DFT results

PET-MAD-S 1.6 (machine-learned potential) gives orthorhombic ordered HgTe0.5S0.5 (Fmmm, No. 69) a volume of the unit cell of 837.1 Å³ and a number of atoms in the cell of 32.
revPBE predicts that LiTaO3 (R-3c) has a volume of the unit cell (hexagonal axes) of 333.7 Å³ and a number of formula units Z of 6.
DFT (PBE) gives monoclinic Sc4B5C11 (Pm, No. 6) a volume of the unit cell of 179.6 Å³ and a number of atoms in the cell of 20.
DFT (r2SCAN) gives tetragonal Mg2GaAl (P4/mmm, No. 123) a volume of the unit cell of 74.20 Å³ and a number of formula units Z of 1.
DFT (PBE) predicts that NiAs-type FeO (remark: not the ground state) has a volume of the unit cell of 39.73 Å³ and a number of formula units Z of 2.
DFT (PBEsol) predicts that cubic SrHfO3 (Pm-3m, No. 221) has a volume of the unit cell of 68.93 Å³ and a number of atoms in the cell of 5.
SCAN predicts that body-centered cubic Mo has a volume of the unit cell of 31.20 Å³, a number of atoms in the cell of 2 and a volume per atom of 15.60 Å³.
PET-OMat-S (machine-learned potential) predicts that orthorhombic TiNbCu4 (Immm, No. 71) has a volume of the unit cell of 162.9 Å³, a number of formula units Z of 2 and a volume per atom of 13.58 Å³.
LAK predicts that RuPtGa2 (P4/mmm) has a volume of the unit cell (Z = 1) of 58.20 Å³ and a volume per atom of 14.55 Å³.
DFT (r2SCAN) predicts that orthorhombic W2ReMoSn2 (Cmcm, No. 63) has a volume of the unit cell of 442.3 Å³ and a number of atoms in the cell of 24.
DFT (r2SCAN) predicts that triclinic Mg3ZnGe4As8 (P1, No. 1) has a volume of the unit cell of 387.0 Å³, a number of formula units Z of 1 and a volume per atom of 24.19 Å³.
DFT (r2SCAN) gives rhombohedral Pm3Sc3Tl2C2 (R-3m, No. 166) a volume of the unit cell (hexagonal axes, 30 atoms) of 672.3 Å³.
MACE-MPA-0+D3(BJ) (machine-learned potential) predicts that monoclinic KSe3 (C2, No. 5) has a volume of the unit cell (16 atoms) of 481.8 Å³.
r2SCAN+U+rVV10 gives monoclinic Cs3TiCl6 (C2/c, No. 15) a volume of the unit cell of 2570 Å³, a number of atoms in the cell of 80 and a volume per atom of 32.13 Å³.
DFT (r2SCAN) predicts that InGaN2 (P3m1) has a volume of the unit cell of 54.02 Å³ and a number of formula units Z of 1.
PET-MAD-S 1.6 (machine-learned potential) gives tetragonal Mg4STe3 (P-4m2, No. 115) a volume of the unit cell of 244.7 Å³, a number of formula units Z of 1 and a volume per atom of 30.59 Å³.
DFT (r2SCAN) gives tetragonal DyTiSi (P4/nmm, No. 129) a volume of the unit cell of 123.1 Å³ and a number of atoms in the cell of 6.
DFT (r2SCAN) gives tetragonal LaOs2P2 (P4/nmm, No. 129) a volume of the unit cell (10 atoms) of 169.2 Å³.
PW91 gives cubic BaZrO3 (Pm-3m) a volume of the unit cell (5 atoms) of 75.59 Å³.
vdW-DF2 gives trigonal Sc2CuGa3 (P3m1, No. 156) a volume of the unit cell of 113.3 Å³, a number of formula units Z of 1 and a volume per atom of 18.89 Å³.
DFT (r2SCAN) gives monoclinic CuAgAl10 (C2/m, No. 12) a volume of the unit cell of 374.9 Å³ and a number of formula units Z of 2.
DFT (LDA) gives tetragonal Al4AsTe3 (I4/mmm, No. 139) a volume of the unit cell (16 atoms) of 357.9 Å³ and a volume per atom of 22.37 Å³.
hybrid DFT (HSE06) gives orthorhombic Ta4Nb2Mo (Cmmm, No. 65) a volume of the unit cell (14 atoms) of 252.3 Å³ and a volume per atom of 18.02 Å³.
DFT (PBE) predicts that cubic perovskite BaSnO3 has a volume of the unit cell of 73.15 Å³ and a number of formula units Z of 1.
DFT (r2SCAN) gives orthorhombic Mn (Cmcm, No. 63) a volume of the unit cell (16 atoms) of 167.3 Å³.
DFT (r2SCAN) gives PrPO4 (P21/c) a volume of the unit cell (Z = 4) of 300.7 Å³.
r2SCAN+U gives monoclinic CuMg2NiO4 (P2/m, No. 10) a volume of the unit cell of 75.04 Å³, a number of formula units Z of 1 and a volume per atom of 9.380 Å³.
DFT (r2SCAN) predicts that tetragonal CaBeO2 (I-42d, No. 122) has a volume of the unit cell (16 atoms) of 161.6 Å³.
DFT (r2SCAN) gives hexagonal NbCoBe4 (P-6m2, No. 187) a volume of the unit cell (Z = 1) of 60.30 Å³.
BEEF-vdW predicts that orthorhombic NbCrCo (Imma, No. 74) has a volume of the unit cell of 159.8 Å³ and a number of formula units Z of 4.
DFT (r2SCAN) predicts that trigonal Sc4Nb2C3O3 (P-3m1, No. 164) has a volume of the unit cell (Z = 1) of 136.6 Å³.
rev-vdW-DF2 predicts that rhombohedral InF3 (R-3c, No. 167) has a volume of the unit cell (hexagonal axes, 24 atoms) of 351.8 Å³ and a volume per atom of 14.66 Å³.